Computed values

compound	symmetry	functional	result
KNaCu5P3	R3m	r²SCAN+rVV10	conventional cell volume (hexagonal axes) 509.4 Å³; number of atoms in the cell 30; volume per atom 16.98 Å³
NaCsTe	P4/nmm	PET-OMAD-S (machine-learned potential)	volume of the unit cell 249.4 Å³; number of atoms in the cell 6
Ba2TiSnO6	P4/mmm	r2SCAN meta-GGA	volume of the unit cell (10 atoms) 134.6 Å³
Ti4MnCo	P4/mmm	r2SCAN meta-GGA	cell volume (Z = 1) 92.28 Å³
GeBi2Se2Te2	I-4m2	DFT (PBE)	cell volume 429.4 Å³; number of atoms in the cell 14
Tl3AsSe3	R3m	r2SCAN meta-GGA	conventional cell volume (hexagonal axes) 632.1 Å³; number of formula units Z 3; volume per atom 30.10 Å³
Li2SnF6	P-31m	SevenNet-0 (machine-learned potential)	unit cell volume (Z = 1) 102.2 Å³; volume per atom 11.35 Å³
HfTaNb2C4	Cmmm	MS0	cell volume V 181.9 Å³; number of formula units Z 2
Li2Fe2(PO4)(P2O7)	Cm	r²SCAN+U	volume of the unit cell 394.2 Å³; number of atoms in the cell 36
Ba3Zr2SnO9	Cmmm	rigid-ion Morse (force field)	conventional cell volume 436.0 Å³; number of atoms in the cell 30
V2MoO8	Pmmn	r²SCAN+rVV10	conventional cell volume 284.2 Å³; number of atoms in the cell 22; volume per atom 12.92 Å³
CdB2HfO6	R-3	DFT (PBEsol)	volume of the conventional unit cell (hexagonal axes, 30 atoms) 324.1 Å³
Y3PdZn2	P-3m1	r2SCAN meta-GGA	cell volume 132.9 Å³; number of formula units Z 1; volume per atom 22.15 Å³
NaIn(TeO3)2	Pbca	r²SCAN+rVV10	unit cell volume 1183 Å³; number of formula units Z 8
GeS	Amm2	r²SCAN+rVV10	volume of the conventional unit cell 255.0 Å³; number of atoms in the cell 12
Cd2ZnS3	P3m1	DFT (PBEsol)	unit cell volume (Z = 1) 137.3 Å³
ZnCd3As4P4	P1	PET-MAD-S 1.6 (machine-learned potential)	cell volume V 276.3 Å³; number of formula units Z 1
Na5P3O10	C2/c	r2SCAN meta-GGA	cell volume V (72 atoms) 925.2 Å³
Ag2TiS3	Cc	PET-OMAD-S (machine-learned potential)	volume of the conventional unit cell (24 atoms) 513.4 Å³
Pb3TeSeI2	Cm	DFT (PBEsol)	unit cell volume (14 atoms) 512.9 Å³; volume per atom 36.63 Å³
CdAl2SnAs4	I-4	r²SCAN+rVV10	unit-cell volume (Z = 2) 401.3 Å³
LuYO3	P3m1	r2SCAN meta-GGA	cell volume V 65.55 Å³; number of formula units Z 1
SrCdSb2	P4/nmm	HSE06 hybrid DFT	conventional cell volume 238.8 Å³; number of formula units Z 2
WCoIr	Imm2	PET-OMat-S (machine-learned potential)	volume of the unit cell (Z = 2) 82.64 Å³; volume per atom 13.77 Å³
YbTlSSe	R3m	MACE-MPA-0 (machine-learned potential)	volume of the unit cell (hexagonal axes, 12 atoms) 309.4 Å³; volume per atom 25.78 Å³
MgZn2Se3	P3m1	DFT (PBEsol)	unit cell volume (6 atoms) 141.5 Å³
Zn2SnSiP4	I-4	r2SCAN meta-GGA	unit cell volume 331.2 Å³; number of formula units Z 2; volume per atom 20.70 Å³
LaNiBN	P4/nmm	DFT-LDA	unit cell volume (Z = 2) 98.85 Å³; volume per atom 12.36 Å³
Be3Hg2ZnS6	P3m1	HISS+SOC	unit cell volume (Z = 1) 221.4 Å³
GaAl2BSb4	R3m	HSE12	volume of the conventional unit cell (hexagonal axes) 628.9 Å³; number of atoms in the cell 24
Zr2Se	Cmcm	HSEsol	unit-cell volume 253.4 Å³; number of atoms in the cell 12
Mg2ZnGeO4	C2/m	mBEEF	conventional cell volume (16 atoms) 166.8 Å³